Computed values

With r2SCAN, we obtain for the (110) facet of LaTaN$_3$ [C2/m, No. 12] a surface energy of 1.3 J/m2.